Simulation summary

YbCd2Sb2 (space group P-3m1), (10-10) surface, ending in Cd (out of CdSb) over Sb (out of CdSb) and Yb by r2SCAN+rVV10 -> displacement of surface cadmium atoms away from the middle of the slab -1.65 Å
C9H7AgBF4N7 (space group P21/m), (100) surface, ending in 2 H over 2 H, 2 C (out of C4N2), 2 C, 2 C, 3 N, 2 H, C2N2 (out of C4N2), F and F by r2SCAN+rVV10 -> displacement of surface hydrogen atoms away from the middle of the slab -0.62 Å
Sr6Pd2Au (space group P-31m), (10-11) slab, Sr termination above Sr and Pd by r2SCAN -> displacement of surface strontium atoms away from the middle of the slab -0.16 Å
Nb4SiTe4 (space group Pbam), (1 1 0) slab, Te termination above Te, Te, Te, Te and 2 Nb by r2SCAN+rVV10 -> displacement of surface tellurium atoms away from the middle of the slab 0.01 Å
NdAu2Ge2 (space group I4/mmm), (1 0 1) slab, a half-occupied layer of Nd termination above Au by r2SCAN -> displacement of surface neodymium atoms away from the middle of the slab -0.46 Å
Cd3TeSe2 (space group Fdd2), (100) surface, ending in Cd over CdTeSe2 by r2SCAN+rVV10 -> displacement of surface cadmium atoms away from the middle of the slab -0.57 Å